Simulation summary

Calculations on Al$_4$PdBa [Pmma] with r2SCAN, from the Fermi surface yield a mean plasma frequency of 3.34 eV. With r2SCAN+rVV10, from the Fermi surface, we obtain for Pd$_2$Mg [Pnma] a mean plasma frequency of 4.67 eV. Calculations on Co$_3$Fe$_2$Mn [P4/mmm] with r2SCAN, from the Fermi surface yield a mean plasma frequency of 4.73 eV. With r2SCAN, from the Fermi surface, we obtain for NiAs-type ScTe a mean plasma frequency of 3.09 eV. Calculations on Ta$_3$S$_2$ [Aem2] with r2SCAN, from the Fermi surface yield a mean plasma frequency of 0.58 eV. With r2SCAN, from the Fermi surface, we obtain for Co$_4$Mn$_3$Si [I4/mmm] a mean plasma frequency of 2.83 eV. Calculations on NiRuSi4 [P4/mmm] with r2SCAN, from the Fermi surface yield a mean plasma frequency of 5.28 eV.